Calculated properties

* C₁₄H₁₀CuN₂O₈ (P1̄): r2SCAN+rVV10 distance to the convex hull 193 meV atom⁻¹, energy of cohesion 5.27 eV atom⁻¹, mass per unit volume 2.09 g/cm³